{"formula": "bismuth magnesium aluminum telluride BiMg3Al5Te9", "sg": "P1, #1", "xc": "HSE06", "calculated smallest valence-to-conduction band separation at the same k-point [eV]": 2.10, "calculated band-gap energy (incl. SOC) [eV]": 1.93}
{"formula": "Ba-Y-Zn compound BaY2Zn6", "sg": "P6/mmm, #191", "xc": "r²SCAN", "average net Bader charge per Ba atom [e]": 1.05, "average net Bader charge per Y atom [e]": 1.62, "average net Bader charge per Zn atom [e]": -0.72}
{"formula": "dolomite-type BaSn(BO3)2", "case": "at 300 K", "xc": "r²SCAN", "single-grain lattice thermal conductivity κl (a axis, 100 nm grain) [W/mK]": 3.7, "phonon thermal conductivity in the b direction inside one 100 nm grain [W/mK]": 3.7, "single-grain lattice thermal conductivity κl (c axis, 100 nm grain) [W/mK]": 1.8}
{"formula": "Li2MgTl", "sg": "Fm-3m", "xc": "r²SCAN", "heat of formation [eV/atom]": -0.22}
{"formula": "CuAl0.1Sc0.9O2", "sg": "R-3m", "case": "random alloy", "xc": "r²SCAN", "heat of formation [eV/atom]": -2.55}
{"formula": "Mo-Cr-Fe compound Mo2Cr3Fe", "sg": "R-3m, #166", "case": "+3% uniaxial strain along [11-20], other dimensions held", "xc": "PET-OMat-S (machine-learned potential)", "remark": "without LO-TO splitting", "maximum zone-center phonon frequency (no LO-TO splitting) [cm^-1]": 349}
{"formula": "C14H28CdN2O12S2", "sg": "P-1, #2", "xc": "r²SCAN+rVV10", "H–O nearest-neighbor distance [Å]": 0.98, "N–H nearest-neighbor distance [Å]": 1.03, "H–C nearest-neighbor distance [Å]": 1.08, "C–C nearest-neighbor distance [Å]": 1.39, "O–S nearest-neighbor distance [Å]": 1.47, "Cd–O nearest-neighbor distance [Å]": 2.25}
{"formula": "Ti-Ta-Ir compound TiTa4Ir5", "sg": "P4/mmm, #123", "xc": "r²SCAN", "calculated band-gap energy (incl. SOC) [eV]": 0.00}